Calculated properties

| Compound | Symmetry | Functional | Result |
|---|---|---|---|
| defect chalcopyrite CdGa2Se4 | I-4, No. 82 | r2SCAN+D4 | formation energy per atom -0.74 eV per atom |
| PbHgP2Se6 | P-1 | DFT (r2SCAN) | atomic volume 27.7 Å^3/atom |